DFT results

Cs3SrMn2F9 [P-3m1]; r²SCAN+U; atomic volume 18 Å³/atom
Cs4SnTe4 [I-42m], (110) facet; r²SCAN+rVV10; surface energy 0.3 J/m^2
Nb2S3 [C2/m]; r2SCAN; J_s 0.012 T; spin polarisation at the Fermi level 1 %
amorphous GeO2, Cl on O's site; HSE06 (remark: this method missed its lab check; a learned potential made the glass; only 2 of 6 sites gave a value); SD of vertical charge transition level from E_VBM across defect sites (q: 0 → +1) 0.17 eV; SD of vertical charge transition level from E_VBM across defect sites (q: 0 → -1) 0.24 eV; SD of vertical charge transition level from E_VBM across defect sites (q: -1 → 0) 0.14 eV
YSc2Cu4Si4 [Immm]; r2SCAN; zz component of the Cu electric-field-gradient tensor in its principal axis system -1.38 ×10²¹ V/m²; Cu quadrupolar asymmetry parameter η_Q 0.71; magnitude of the Cu quadrupole coupling constant 7.35 MHz; highest pure quadrupole resonance frequency of copper 3.98 MHz
GdReB4 [Pbam]; r2SCAN; atomic volume 10 Å³/atom
CoNi [Pmmn]; r2SCAN; bare plasma frequency ω_pl 6.82 eV; rms electron group velocity at E_F 4.51 ×10⁵ m/s; figure of merit ρ_0λ 6.61 ×10⁻¹⁶ Ω m²; minimum plasma frequency 6.23 eV; ω_p,max 7.34 eV; product of resistivity and electron mean free path along the most favourable axis 5.75 ×10⁻¹⁶ Ω m²
Hf3Zr2C3N2 [Cm], phosphorus at the carbon position (P_C) (site 3 of 3), 1 out of 9; SOGGA; density of electronic states g(E) within roughly 0.4 eV on either side of the Fermi level 0.237 states/eV per atom
Ti8ON4 [P-4m2], (101) facet, terminated by a half layer of Ti over Ti2N; r2SCAN; work function φ 3.0 eV
CoNb2S6 [P-1], 600 K; r²SCAN+rVV10; a-axis phonon thermal conductivity κ_ph 1.4 W m-1 K-1; b-direction phonon thermal conductivity k_ph 8.6 W m-1 K-1; lattice thermal conductivity κ_l in the c direction 3.8 W m-1 K-1
TaNbC2 [P4/nmm], molybdenum at the niobium position (Mo_Nb), 1 out of 8; HSE06; density of electronic states g(E) within roughly 0.4 eV on either side of the Fermi level 0.274 states/eV per atom
Ti2ZnSb3 [P-4m2]; r2SCAN; worst-axis ρ_0λ 48.6 ×10⁻¹⁶ Ω m²
Ag3AuF12 [P-1]; r2SCAN; elastic modulus c24 5.2 GPa; elastic modulus c25 -2.6 GPa; elastic modulus c26 -4.2 GPa; elastic modulus c34 11.8 GPa; elastic modulus c35 9.9 GPa; elastic modulus c36 1.6 GPa
Ca2CdZnSe2S2 [C2]; r2SCAN; mean distance d_avg of the 4 nearest atoms from the Ca site 2.752 Å
Pu2Ti2O5Se2 [I4/mmm]; r2SCAN; zz component of the Ti electric-field-gradient tensor in its principal axis system 2.32 ×10²¹ V/m²; Ti quadrupolar asymmetry parameter η_Q 0.00; magnitude of the Ti quadrupole coupling constant 13.9 MHz; highest pure quadrupole resonance frequency of titanium 2.97 MHz; zz component of the Se electric-field-gradient tensor in its principal axis system 2.82 ×10²¹ V/m²; Se quadrupolar asymmetry parameter η_Q 0.00
Ca2ZnO3 [Cmc21], (310) facet; r2SCAN; surface energy 0.8 J/m^2
VGeSi [P3212]; r2SCAN; D_calc 6.24 g cm⁻³; energy above the lowest-energy combination of other phases 109 meV/atom; energy of cohesion 4.65 eV/atom; DOS(E_F) 0.45 per eV per atom
BiCrF6 [R-3]; r²SCAN+U; bulk elastic modulus 20 GPa
GdNi3Al9 [R32]; r2SCAN; electron occupation of the 5d subshell per gadolinium atom 2.6; occupied Gd 5d band center relative to the Fermi level -2.38 eV; electron occupation of the 4f subshell per gadolinium atom 7.0; occupied Gd 4f band center relative to the Fermi level -4.86 eV; electron occupation of the 3d subshell per nickel atom 8.9; occupied Ni 3d band center relative to the Fermi level -2.53 eV
KYSiS4 [P21]; r2SCAN; nearest-neighbour bond length d(Si–S) 2.10 Å; nearest-neighbour bond length d(Y–S) 2.77 Å; nearest-neighbour bond length d(K–S) 3.22 Å
CsRb3TlBr5 [P1]; r2SCAN; E_form -1.9 eV/atom
ilmenite-type ZnTiO3 [R-3]; derived from HSE06, and from the study of self-trapping (r²SCAN, with the carrier's self-interaction removed), with any spin-orbit correction; calculated E_g (incl. any SOC shift) − small electron polaron level depth 3.46 eV
Cu2ZnSnS4 [I-4], +3.6% biaxial strain in (001), no Poisson relaxation; PBEsol; energy difference ΔE with respect to the unstrained lattice 24.66 meV/atom; avg. in-plane stress (+ = tension) 5.215 GPa
CoNiGe4 [R-3m], 5 GPa; r2SCAN; lowest q = 0 optical phonon frequency ν_opt (minus sign if imaginary) 80.01 cm⁻¹